HfTe2Se3 (Cmcm) by r2SCAN+rVV10 -> density 6.33 g/cm³, energy above competing phases 61 meV/atom, cohesive energy 4.02 eV/atom, states at Fermi level 0.07 per eV per atom
HZO (P-1) by r2SCAN+rVV10 -> density 8.00 g/cm³, energy above competing phases 1 meV/atom, cohesive energy 7.84 eV/atom
melt-quenched amorphous Si0.72Al0.28O0.99N0.58 by r2SCAN+rVV10 (remark: a learned potential made the glass) -> density 2.74 g/cm³
LiBaSrBiSe (P63mc) by r2SCAN -> density 5.34 g/cm³, energy above competing phases 34 meV/atom, cohesive energy 3.58 eV/atom
Ca2Mg4Pd3Pt (Amm2) by r2SCAN -> density 5.544 g/cm³, mean distance to the nearest neighbour 2.754 Å, lattice constant a 5.911 Å, lattice constant b 5.910 Å, lattice constant c 11.86 Å, mean distance from Pt to its 5 nearest neighbours 2.650 Å
Cs2BaCaH6 (Fm-3m) by r2SCAN -> density 3.24 g/cm³, energy above competing phases 44 meV/atom, cohesive energy 2.41 eV/atom
Zr3CoZn (Cmcm) by r2SCAN -> density 7.11 g/cm³, energy above competing phases 122 meV/atom, cohesive energy 4.79 eV/atom, states at Fermi level 0.64 per eV per atom
K2NiC2 (P-3m1) by r2SCAN+rVV10 -> density 2.45 g/cm³, energy above competing phases 101 meV/atom, cohesive energy 4.35 eV/atom
Sr3GaO2 (I4mm) by r2SCAN -> density 4.77 g/cm³, energy above competing phases 74 meV/atom, cohesive energy 4.39 eV/atom, states at Fermi level 0.18 per eV per atom
YCoSi (P4/nmm) by r2SCAN -> density 5.55 g/cm³, energy above competing phases -37 meV/atom, cohesive energy 5.22 eV/atom, states at Fermi level 0.45 per eV per atom
KMn2AsTe (I4mm) by r2SCAN+rVV10 -> density 4.51 g/cm³, energy above competing phases -7 meV/atom, cohesive energy 3.43 eV/atom
V3Fe2Al2 (R-3m) by r2SCAN -> density 5.89 g/cm³
Lu2Pt (Pnma) by r2SCAN -> density 13.00 g/cm³, mean distance to the nearest neighbour 2.793 Å, lattice constant a 6.955 Å, lattice constant b 4.675 Å, lattice constant c 8.564 Å, mean distance from the Lu site to its first shell of neighbours 2.888 Å
V4CrC4 (I4/m) by r2SCAN -> density 5.66 g/cm³, energy above competing phases -1 meV/atom, cohesive energy 6.39 eV/atom, states at Fermi level 0.39 per eV per atom
Ti6O7 (P-1) by r2SCAN -> density 5.12 g/cm³, energy above competing phases 102 meV/atom, cohesive energy 6.53 eV/atom, states at Fermi level 0.24 per eV per atom
Pr2WN4 (Fddd) by r2SCAN -> density 7.40 g/cm³, energy above competing phases 26 meV/atom